We ran PBEsol on HfZrN2 (No. 123) and found that its volume of the unit cell is 46.39 Å³, its number of formula units Z is 1 and its volume per atom is 11.60 Å³.

We ran r2SCAN+rVV10 on Hf19C16As4 (No. 164) and found that its unit cell volume is 530.8 Å³ and its number of formula units Z is 1.

We ran r²SCAN on VMnGa (No. 107) and found that its cell volume V is 74.98 Å³, its number of formula units Z is 2 and its volume per atom is 12.50 Å³.

We ran MACE-MPA-0 (machine-learned potential) on ScInO2Se (No. 10) and found that its conventional cell volume (5 atoms) is 87.73 Å³.